Calculated properties

crystal  functional  ΔHf [eV/atom]
rock-salt ZrSe  DFT (r2SCAN)  -1.2